DFT results

At the r2SCAN+rVV10 level, In2TeS5 (P1) shows an average on-site IFC (In) of 147 N/m, an average on-site IFC (Te) of 179 N/m and an average on-site IFC (S) of 118 N/m. At the DFT (r2SCAN) level, the Fe-Co compound Fe₈Co (No. 139) shows an average on-site IFC (Fe) of 174 N/m and an average on-site IFC (Co) of 186 N/m. According to DFT (r2SCAN), lanthanum tantalum oxynitride (LaTaON₂) (No. 26) has an average on-site IFC (La) of 148 N/m, an average on-site IFC (Ta) of 409 N/m, an average on-site IFC (O) of 178 N/m and an average on-site IFC (N) of 224 N/m. According to r2SCAN+rVV10, AgIn4SbSe8 (R3m) has an average on-site IFC (Ag) of 53 N/m, an average on-site IFC (In) of 100 N/m, an average on-site IFC (Sb) of 109 N/m and an average on-site IFC (Se) of 99 N/m. At the r2SCAN+rVV10 level, calcium lanthanum indium telluride (Ca₂LaInTe₄) (No. 10) shows an average on-site IFC (Ca) of 57 N/m, an average on-site IFC (La) of 87 N/m, an average on-site IFC (In) of 37 N/m and an average on-site IFC (Te) of 63 N/m. At the r2SCAN+rVV10 level, magnesium indium aluminum selenide (MgInAlSe₄) (No. 82) shows an average on-site IFC (Mg) of 97 N/m, an average on-site IFC (In) of 147 N/m, an average on-site IFC (Al) of 176 N/m and an average on-site IFC (Se) of 125 N/m. At the r2SCAN+U level, tavorite-type vanadium fluorophosphate shows an average on-site IFC (V) of 426 N/m, an average on-site IFC (P) of 941 N/m, an average on-site IFC (O) of 353 N/m and an average on-site IFC (F) of 140 N/m. At the DFT (r2SCAN) level, hexagonal zirconium ruthenium phosphide shows an average on-site IFC (Zr) of 174 N/m, an average on-site IFC (Ru) of 178 N/m and an average on-site IFC (P) of 187 N/m. At the DFT (r2SCAN) level, tetrasodium silicate (Na₄SiO₄) (No. 2) shows an average on-site IFC (Na) of 68 N/m, an average on-site IFC (Si) of 711 N/m and an average on-site IFC (O) of 246 N/m. According to r2SCAN+rVV10, CdCs₂Br₂Cl₂ (No. 139) has an average on-site IFC (Cs) of 28 N/m, an average on-site IFC (Cd) of 85 N/m, an average on-site IFC (Br) of 38 N/m and an average on-site IFC (Cl) of 51 N/m. At the DFT (r2SCAN) level, rhombohedral trinickel disulphide shows an average on-site IFC (Ni) of 157 N/m and an average on-site IFC (S) of 178 N/m. According to DFT (r2SCAN), Heusler Co2MnSi (Fm-3m) has an average on-site IFC (Co) of 207 N/m, an average on-site IFC (Mn) of 235 N/m and an average on-site IFC (Si) of 168 N/m. According to DFT (r2SCAN), Li4(OH)3Br (P21/m) has an average on-site IFC (Li) of 81 N/m, an average on-site IFC (O) of 366 N/m, an average on-site IFC (H) of 282 N/m and an average on-site IFC (Br) of 40 N/m. According to r2SCAN+rVV10, barium zinc bismuth arsenide (Ba₂ZnBiAs) (No. 11) has an average on-site IFC (Ba) of 57 N/m, an average on-site IFC (Zn) of 81 N/m, an average on-site IFC (Bi) of 63 N/m and an average on-site IFC (As) of 101 N/m. At the r2SCAN+rVV10 level, AgAlSnTe4 (I-4) shows an average on-site IFC (Ag) of 50 N/m, an average on-site IFC (Al) of 130 N/m, an average on-site IFC (Sn) of 151 N/m and an average on-site IFC (Te) of 102 N/m. At the DFT (r2SCAN) level, CuTb₃SiS₇ (No. 173) shows an average on-site IFC (Tb) of 117 N/m, an average on-site IFC (Cu) of 112 N/m, an average on-site IFC (Si) of 313 N/m and an average on-site IFC (S) of 144 N/m.